First-principles data

r2SCAN predicts that CuCa2Si2 (C2/m) has a reflectance (450 nm) of 46 %, a reflectance (550 nm) of 43 %, a reflectance (633 nm) of 41 % and a reflectance (650 nm) of 40 %. r2SCAN predicts that In2Ti3HfC2 (P3m1) has a permittivity at 633 nm (ε1) of 6.4 and a permittivity at 633 nm (ε2) of 21. r2SCAN predicts that Zr5N6 (R-3m) has a density of 6.80 g/cm³, an energy above competing phases of 216 meV/atom, a cohesive energy of 6.85 eV/atom and a states at Fermi level of 0.28 per eV per atom. r2SCAN+rVV10 shifted to the HSE06 gap gives KPuBr6 (R-3) a refractive index at long wavelengths of 2.12, an electronic permittivity of 4.49, a refractive index at 589 nm of 2.00, a birefringence at long wavelengths of 0.018, a birefringence at 589 nm of 0.435 and an onset of direct absorption at 1 per μm of 1.65 eV. r2SCAN + spin-orbit coupling predicts that electrons in orthorhombic GeS2 (Fdd2) has a highest power factor over relaxation time (300 K) of 9.7 ×10¹⁰ W/(m K² s), a highest power factor over relaxation time (600 K) of 20 ×10¹⁰ W/(m K² s) and a highest power factor over relaxation time (900 K) of 30 ×10¹⁰ W/(m K² s). r2SCAN+rVV10 gives In2Se2S (I41md) an isochoric specific heat at 298 K of 0.281 J/(g K). r2SCAN predicts that Bi2O2Se (I4/mmm) (+3% biaxial strain in the (110) plane, other dimensions held) has an energy relative to the unstrained cell of 18.28 meV/atom and a mean in-plane stress, positive in tension of 5.115 GPa. TM gives TiNa2Tl2Te4 (C222) (remark: doubtful) a hole mass (harmonic mean over directions) of 1.242 m_e. HSE06 gives NpIn3Cl7 (Cm) a theoretical band gap of 1.56 eV. r2SCAN predicts that OsReHf2 (331) (Fm-3m) has a work function of 4.36 eV. PBEsol gives NiCo3Te8 (R-3) a volume of 20.2 Å³ per atom. Meep, on r2SCAN with the gap of HSE06 predicts that SbOCl (R-3) (gap: HSE06, wavelength: 193, period: 100, width: 30, height: 150) has a wire-grid extinction ratio at 193 nm of 35.5 dB and a wire-grid transmittance at 193 nm of 27 %. r2SCAN gives Mg4SiS6 (Cc) an elastic constant (C44) of 22.7 GPa, an elastic constant (C55) of 22.2 GPa, an elastic constant (C66) of 22.5 GPa, an elastic constant (C15) of -3.4 GPa, an elastic constant (C25) of 0.2 GPa and an elastic constant (C35) of 0.7 GPa. QSGW gives PbSnSb2O8 (C2/m) a theoretical band gap of 3.72 eV. r2SCAN+rVV10 gives YSmS2Br2 (Pmm2) an electron mass within layers of 0.98 m_e, an electron density of states mass of 1.3 m_e, an effective density of conduction states at 300 K of 3.6e+19 per cm³, a distance to the next conduction band of 0.20 eV, a hole mass of 0.55 m_e and a hole mass within layers of 0.37 m_e. r2SCAN predicts that K2LiTa6O12(PO4)3 (P1) has a volume of 14.7 Å³ per atom. r2SCAN+U predicts that BiCuO2 (Pbca) has an energy of formation of -0.99 eV per atom. r2SCAN+rVV10 shifted to the HSE06 gap predicts that C8H6O2N2S4 (P-1) has a theoretical onset above band gap of 0.06 eV, an onset of direct absorption at 10 per μm of 1.89 eV and an efficiency of an ideal solar cell 0.5 μm thick by direct absorption of 24.8 %. r2SCAN gives Hf2Pd (I4/mcm) a bulk modulus of 145 GPa. r2SCAN+U predicts that CrFeMgO4 (Imma) has a bulk over shear modulus of 2.39, a longitudinal sound speed of 7.99 km/s, a transverse sound speed of 4.14 km/s, a mean sound speed of 4.64 km/s, a Debye temperature of 628 K and a minimum lattice thermal conductivity of 1.9 W/(m K). HSE06 + spin-orbit coupling gives electrons in YAlO3 (R-3c) a Seebeck coefficient at 600 K (doping 1e+18 per cm³) of -692 μV/K, a Seebeck coefficient at 600 K (doping 1e+19 per cm³) of -494 μV/K, a Seebeck coefficient at 600 K (doping 1e+20 per cm³) of -297 μV/K and a Seebeck coefficient at 600 K (doping 1e+21 per cm³) of -120 μV/K. SCAN predicts that B2 GaRu (+1.5% biaxial strain in the (001) plane, other dimensions held) has a density of states within about 0.2 eV of the Fermi level of 0.846 states/eV per atom, a mean Fermi velocity of 5.091 10⁵ m/s, an energy relative to the unstrained cell of 10.55 meV/atom and a mean in-plane stress, positive in tension of 7.714 GPa. r2SCAN gives Cr3Ag8O12I2 (P63/m) an electrons per atom (filled shells, Ag 4d) of 9.8, a band centre from the valence band top (filled shells, Ag 4d) of -2.31 eV, an electrons per atom (filled shells, Cr 3d) of 3.9, a band centre from the valence band top (filled shells, Cr 3d) of -4.77 eV, an electrons per atom (filled shells, I 5p) of 5.3 and a band centre from the valence band top (filled shells, I 5p) of -2.51 eV. an optimally tuned hybrid with spin-orbit coupling predicts that Sc2BaTe4 (Pnma) has a theoretical band gap of 1.20 eV.